compound & symmetry & system & functional & remark & result \\
\hline
trigonal ZnMgO$_2$ & P3m1 & missing Zn atom & r2SCAN with HSE06 band edges & further charges may be stable & no-phonon line energy for electron trapping by the defect in charge state -1 1.31 eV; relaxation energy for electron capture in charge state -1 0.66 eV; mean phonon energy ħω for electron capture at q = -1 60 meV; Huang–Rhys factor S (lower bound, electron capture, q = -1) 11.0; classical barrier height E$_b$ for radiationless electron capture at defect charge -1 0.16 eV; PL peak position for radiative electron capture by the -1 charge state 0.65 eV \\
tetragonal In$_3$AgP$_2$Se$_2$ & P$\bar{4}$m2 & N at the Se position & r2SCAN+rVV10 with HSE06 band edges & - & ZPL energy for hole capture by the -1 charge state 0.65 eV; Franck-Condon shift d$_{FC}$ for capture of a hole by a center of charge -1 0.11 eV; peak photon energy emitted if hole capture by the -1 charge state is radiative 0.53 eV; PL band width W(300 K) for hole capture by the -1 state 0.18 eV \\
orthorhombic Al$_4$BaO$_7$ & Pmn2$_1$ & Tm at the Ba position & r2SCAN with HSE06 band edges & further charges may be stable & ZPL energy for hole capture by the 0 charge state 5.16 eV; Franck-Condon shift d$_{FC}$ for capture of a hole by a center of charge 0 0.95 eV; ⟨ħω⟩ (h⁺ capture, initial q = 0) 63 meV; Huang–Rhys factor (lower bound) for hole capture in the 0 charge state 15.2; classical hole capture barrier from the configuration coordinate diagram (initial charge 0) 4.63 eV; peak photon energy emitted if hole capture by the 0 charge state is radiative 4.20 eV \\
Si2(CN2)N2 & Aea2 & Si on N's site, site 8b at 0.03 0.09 0.06 & HSE06 hybrid DFT & further charges may be stable & no-phonon line energy for electron trapping by the defect in charge state 0 2.10 eV; relaxation energy for electron capture in charge state 0 0.69 eV; mean phonon energy ħω for electron capture at q = 0 118 meV; classical barrier height E$_b$ for radiationless electron capture at defect charge 0 0.73 eV; PL peak position for radiative electron capture by the 0 charge state 1.42 eV; full width at half maximum of the emission band at 300 K for electron capture at charge 0 0.68 eV \\
8H-zinc(II) sulfide & - & Fe at the Zn position, site 2b at 1/3 2/3 0.12 & r2SCAN with HSE06 band edges & - & no-phonon line energy for electron trapping by the defect in charge state +1 2.29 eV; relaxation energy for electron capture in charge state +1 0.27 eV; mean phonon energy ħω for electron capture at q = +1 36 meV; Huang–Rhys factor S (lower bound, electron capture, q = +1) 7.5; classical barrier height E$_b$ for radiationless electron capture at defect charge +1 3.76 eV; PL peak position for radiative electron capture by the +1 charge state 2.02 eV \\
rhombohedral Nb$_7$TaLi$_8$O$_{24}$ & R3 & W at the Nb position, site 9b at 0.17 0.83 0.11 & HSE06 hybrid DFT & - & ZPL energy for hole capture by the 0 charge state 4.18 eV; Franck-Condon shift d$_{FC}$ for capture of a hole by a center of charge 0 0.96 eV; ⟨ħω⟩ (h⁺ capture, initial q = 0) 84 meV; Huang–Rhys factor (lower bound) for hole capture in the 0 charge state 11.4; classical hole capture barrier from the configuration coordinate diagram (initial charge 0) 2.69 eV; peak photon energy emitted if hole capture by the 0 charge state is radiative 3.22 eV \\
tetragonal Al$_2$SbAs & P$\bar{4}$m2 & O at the Sb position & r2SCAN+rVV10 with HSE06 band edges & - & no-phonon line energy for electron trapping by the defect in charge state 0 1.01 eV \\
perovskite potassium magnesium trifluoride & Pm$\bar{3}$m & O at the F position & r2SCAN with HSE06 band edges & - & ZPL energy for hole capture by the -1 charge state 4.98 eV; Franck-Condon shift d$_{FC}$ for capture of a hole by a center of charge -1 1.64 eV; ⟨ħω⟩ (h⁺ capture, initial q = -1) 53 meV; Huang–Rhys factor (lower bound) for hole capture in the -1 charge state 31.2; peak photon energy emitted if hole capture by the -1 charge state is radiative 3.34 eV \\